compound  space group  case  functional  remark  result
BaTiNiP2  I-4m2  -  HSE06  -  theoretical bandgap 0.34 eV
orthorhombic Eu$_3$Rh  Pnma, no. 62  -  r2SCAN  -  shear elastic modulus 14.0 GPa; elastic modulus (E) 36.4 GPa; Poisson coefficient 0.30; crystal density 7.52 g/cm^3; modulus of hydrostatic compression 30.0 GPa; universal anisotropy 0.47
orthorhombic LaZrBi$_3$  Pbcm, no. 57  -  r²SCAN+rVV10  -  DOS at E$_F$ with SOC 0.44 per eV per atom
monoclinic Y$_6$Si$_2$PTe$_3$  C2/m, no. 12  neutral silicon vacancy defect, 36-atom simulation cell, with respect to the elemental phases  HSE06  doubtful: it includes the strain energy of another functional's geometry  ΔE$_f$ 2.51 eV